Simulation summary

## ordered Sr0.75Ba0.25O [Pm-3m]
DFT (r2SCAN) results
unit cell volume: 146.5 Å³
number of atoms in the cell: 8
volume per atom: 18.31 Å³